HISS run on LuAgO (P4/nmm) (remark: without LO-TO splitting) finished: ω_max(Γ) = 579 cm-1
PBEsol run on SrFe2O4 (Imma) (remark: without LO-TO splitting) finished: ω_max(Γ) = 558 cm-1